Calculated properties

Q: What does r2SCAN meta-GGA give for triclinic Be2Ge2PSbAs2 (P1) (P1 chemical order, 67% hetero-pairs) (remark: doubtful: a label or description may not fit the structure that was computed)?
A: The energy per atom referenced to the C2 atomic arrangement is 0.010 meV per atom.